Calculations on AuPd2Ta (I4/mmm) with PBEsol+DMFT yield an electronic heat capacity coefficient of 6.468 mJ/(mol K²).
With PET-MAD, harmonic, at constant volume, on a structure that the potential relaxed and DFT didn't, we obtain for Si3Ta4 (I4/mcm) a harmonic heat capacity at 298 K by a learned potential of 156.1 J/(mol K).
With r2SCAN+U, we obtain for NiO24P6Ti3V2 (R3) a Cv (T = 50 K) of 68 J/(mol K), a Cv (T = 100 K) of 216 J/(mol K), a Cv (T = 200 K) of 446 J/(mol K), a Cv (T = 298 K) of 583 J/(mol K), a Cv (T = 600 K) of 774 J/(mol K) and a Cv (T = 1000 K) of 846 J/(mol K).
Calculations on Mn3Rh4V (Pmmm) with r2SCAN yield an energy above the convex hull of 18 meV atom⁻¹, a cohesion energy of 4.97 eV per atom, a DOS at the Fermi level of 0.43 per eV per atom, a bare Sommerfeld coefficient of 8.16 mJ/(mol K²) and a density of 9.33 g/cm3.
Calculations on SrPt3Au2 (P6/mmm) with r2SCAN yield an energy above the convex hull of 4 meV atom⁻¹, a cohesion energy of 4.84 eV per atom, a DOS at the Fermi level of 0.51 per eV per atom, a bare Sommerfeld coefficient of 7.26 mJ/(mol K²), a density of 15.06 g/cm3 and a ΔHf (incl. SOC) of -0.550 eV per atom.
With r2SCAN, we obtain for AuCuHfZn (F-43m) an energy above the convex hull of 54 meV atom⁻¹, a cohesion energy of 4.11 eV per atom, a DOS at the Fermi level of 0.34 per eV per atom, a bare Sommerfeld coefficient of 3.20 mJ/(mol K²), a density of 13.08 g/cm3 and a ΔHf (incl. SOC) of -0.345 eV per atom.
With PBEsol+DMFT, we obtain for the (10-10) facet of Al3CoLa3Si2 (P-62m) (6.1 Å film) an electronic heat capacity coefficient of 19.251 mJ/(mol K²).
With PBEsol+DMFT, we obtain for CrFeTa2 (Fm-3m) (+1% biaxial strain in the (001) plane) an electronic heat capacity coefficient of 5.944 mJ/(mol K²).